Computed values

Within DFT-HSE06, an Y–N defect pair (Y(Ti)–N(O)) in anatase titanium dioxide is found to have a binding energy (positive if they attract) (Fermi level at the conduction band's bottom) of -0.43 eV and a binding energy (positive if they attract) (between neutral defects) of 1.50 eV.
Diffusion of interstitial Cr in gallium arsenide (zinc-blende, q=+1, unpaired electrons: 5) was studied in DFT-r2SCAN, where its migration barrier (in all three dimensions) equals 0.46 eV.
AgCuCs₄P₂ (space group C2/m, no. 12) was studied in r2SCAN+rVV10, where its volume equals 32.8 Å³/atom.
tetragonal WO3 (space group P4/ncc) (-1% biaxial strain in the (001) plane) was studied in DFT-HSE06, where its calculated band gap equals 2.32 eV. In experiments on unstrained WO3 (phase not stated), the band gap is 2.8 eV (indirect, approximate).
Within r2SCAN+SOC, RuMnY (space group Imma, no. 74) is found to have a magnetic anisotropy constant of 2.20 MJ/m³ and a magnetic anisotropy energy of 0.74 meV per magnetic atom.
CmAs₂₃Te₁₂Se₂₄ (space group Cm, no. 8) was studied in DFT-HSE06, where its calculated band gap equals 1.15 eV.
PtZr₂Se₃STe₂ (space group Cm, no. 8) was studied in rVV10, where its highest zone-centre vibration of the computed cell equals 352.2 cm⁻¹.
NpPbAg₂Br₈ (space group P1̄, no. 2) was studied in r2SCAN+rVV10, where its electron mass (at 13° from the normal to the bc plane) equals 9.7 m_e and its electron mass (at 22° from b) equals 30 m_e.
Within r2SCAN+rVV10, an YCu₅(101̄0) [P6/mmm]/GaN(101̄0) [P6₃mc] junction (remark: this method failed a lab check: work of separation) is found to have a work of separation of 2.51 J/m².
HgK₂S₂ (space group Pbcm, no. 57) was studied in r2SCAN+rVV10, where its energy above hull equals 0.0 meV/atom, its cohesive energy equals 2.75 eV/atom, its density equals 3.83 g/cm³ and its formation energy with spin-orbit coupling equals -1.014 eV/atom.
C₁₀H₄Cl₆N₂ (space group C2/c, no. 15) was studied in r2SCAN+rVV10, where its energy above hull equals 224 meV/atom, its cohesive energy equals 4.78 eV/atom and its density equals 1.92 g/cm³.
Ru2As3P (space group Pm) was studied in DFT-r2SCAN, where its electron Frohlich coupling equals 0.342, its electron polaron binding equals 13 meV, its electron polaron mass equals 0.80 m_e, its hole Frohlich coupling equals 0.209, its hole polaron binding equals 7.8 meV and its hole polaron mass equals 0.29 m_e.
Within SCAN+rVV10, Al₂MgSiO₆ (space group R3̄, no. 148) is found to have a formation energy of -3.17 eV/atom.
Within r2SCAN+U, TlCu5V3O13 (space group P-1) is found to have a Curie Weiss temperature of -26 K.
The (100) surface of Rb2PdSe2 (space group Immm) (5.7 Å film) was studied in DFT-r2SCAN (remark: doubtful), where its work function equals 3.05 eV.
Within PET-OMat-S+D3(BJ) (machine-learned potential), LiAlS2 (space group P3m1) is found to have a lowest optical phonon at the zone centre (negative if imaginary) of 150.5 cm⁻¹.